Simulation summary

hexagonal sodium gold fluoride (NaAuF2) (P63/mmc, no. 194) by PBEsol+D3(BJ) → conventional cell volume 100.5 Å³, number of atoms in the cell 8
triclinic Ni3Pt5 intermetallic (P-1, no. 2) by r²SCAN → conventional cell volume 444.5 Å³, number of formula units Z 4
Si (silicon) by GFN1-xTB (tight binding) → conventional cell volume 175.9 Å³, number of atoms in the cell 8
monoclinic hafnium tantalum titanium silicide (Hf2TaTiSi8) (Pm, no. 6) by PET-MAD-S 1.6 (machine-learned potential) → conventional cell volume 182.8 Å³, number of formula units Z 1, volume per atom 15.24 Å³
tetragonal KNaInAl intermetallic (I-4m2, no. 119) by GGA-PBEsol → conventional cell volume 203.7 Å³, number of formula units Z 2
tetragonal Rb3Pa2O5F2 (I4/mmm, no. 139) by r²SCAN → conventional cell volume 454.8 Å³, number of atoms in the cell 24, volume per atom 18.95 Å³
triclinic lanthanum gold niobium oxide (La11AuNb4O28) (P1, no. 1) by HSE → conventional cell volume (Z = 1) 654.3 Å³
Nb3MoCo8 (P-4m2) by r²SCAN (remark: doubtful) → conventional cell volume (Z = 1) 154.0 Å³
hexagonal BiTeCl (bismuth tellurochloride) (P63mc, no. 186) by rev-vdW-DF2 → conventional cell volume (6 atoms) 198.6 Å³
rhombohedral barium iron rhodium oxide (Ba3FeRhO6) (R-3c, no. 167) by r²SCAN+U → conventional cell volume (hexagonal axes) 992.6 Å³, number of formula units Z 6
monoclinic copper tin arsenide (CuSn2As3) (Cc, no. 9) by r²SCAN → conventional cell volume (24 atoms) 613.7 Å³, volume per atom 25.57 Å³
tetragonal BaSc2Ag3 intermetallic (P4/mmm, no. 123) by r²SCAN+SOC → conventional cell volume 141.1 Å³, number of atoms in the cell 6
orthorhombic AuCuSn8 intermetallic (C222, no. 21) by MACE-MPA-0 (machine-learned potential) → conventional cell volume 508.5 Å³, number of formula units Z 2
Hf2TiSiO8 (Cmm2) by SevenNet-0 (machine-learned potential) → conventional cell volume 264.0 Å³, number of atoms in the cell 24
hexagonal CuSc4C2S (P-6m2, no. 187) by r²SCAN → conventional cell volume (Z = 1) 124.6 Å³
rhombohedral AuInSSe (R3m, no. 160) by PET-OMat-S (machine-learned potential) → conventional cell volume (hexagonal axes, 12 atoms) 257.1 Å³
LiInI (I4/mmm) by r²SCAN+rVV10 → conventional cell volume (36 atoms) 999.7 Å³
tetragonal AgAl3As2S2 (P-4m2, no. 115) by r²SCAN → conventional cell volume (8 atoms) 176.9 Å³, volume per atom 22.11 Å³
hexagonal Y3Pt2Au3 intermetallic (P-62m, no. 189) by r²SCAN → conventional cell volume 170.8 Å³, number of formula units Z 1, volume per atom 21.35 Å³
monoclinic manganese tungsten antimonide (Mn3WSb4) (P2/m, no. 10) by GGA-PBEsol → conventional cell volume (Z = 1) 151.6 Å³
orthorhombic lithium uranium fluoride (Li2UF5) (Pmmn, no. 59) by r²SCAN+U → conventional cell volume 203.0 Å³, number of atoms in the cell 16, volume per atom 12.69 Å³
1T-germanium disulfide (P-3m1, no. 164) by optB86b-vdW → conventional cell volume (3 atoms) 59.46 Å³
orthorhombic hafnium titanium oxide (HfTi2O6) (Pnma, no. 62) by HSE → conventional cell volume 374.8 Å³, number of atoms in the cell 36
monoclinic tin tungsten oxide (SnWO5) (Cm, no. 8) by r²SCAN → conventional cell volume (14 atoms) 196.8 Å³